Calculated properties

formula, method, remark, n-type Schottky barrier [eV], p-type Schottky barrier [eV]
P63/mmc Zr(10-10) on P21/c HfO2(10-1), r²SCAN+rVV10 with HSE06 band edges, this method failed a lab check: a barrier's change between two metals on one substrate, 0.999, 4.67
Ti5Si3 contact to Si(111), r²SCAN with HSE06 band edges, this method failed its lab check, 0.32, 0.80
Pm-3m RuAl(100) on Cmc21 Ag2GeS3(110), r²SCAN+rVV10 with HSE06 band edges, this method failed a lab check: a barrier's change between two metals on one substrate, 0.675, 0.945
film of Pr(0001) [P6_3/mmc] on BaCu2O2(100) [I4_1/amd], r²SCAN+rVV10 with HSE06 band edges, this method failed a lab check: a barrier's change between two metals on one substrate; 4f levels left out, 0.15, 2.44